Simulation summary

monoclinic NaCoNi2O6(010) surface (C2/m, monoclinic), 12.5 Å film by HSE → net moment 0.13 μB per atom
orthorhombic YFe10Si2 (Immm, orthorhombic) by r²SCAN → resistivity times mean free path along worst axis 17.1 ×10⁻¹⁶ Ω m², spin polarisation of current 61 %
orthorhombic NiSc6S4 (Cmcm, orthorhombic) by r²SCAN → interband ε2 (0.5 eV) 68, interband ε2 (0.75 eV) 36, interband ε2 (1 eV) 32, interband ε2 (1.25 eV) 27, interband ε2 (1.5 eV) 17, interband ε2 (2 eV) 9.1
monoclinic La2Si2O7(110) surface (C2/m, monoclinic), 11.4 Å film by HSE → mean distance to the nearest neighbour 1.760 Å, distance between the film's outermost nuclei 9.681 Å, shortest distance between two atoms 1.615 Å
monoclinic MnCr3(PO4)4 (Pm, monoclinic) by r²SCAN+U → magnetisation 0.045 T
orthorhombic KIO2F2 (Pca2_1, orthorhombic) by r²SCAN + spin-orbit coupling → r2SCAN gap with the coupling 4.51 eV
tetragonal CsLiI2 (P4/nmm, tetragonal) by r²SCAN → energy of formation -1.70 eV per atom
monoclinic InGa2Te3 (C2/m, monoclinic) by PET-OMAD-S+D3(BJ) (machine-learned potential) → lowest optical phonon at the zone centre (negative if imaginary) 31.76 cm⁻¹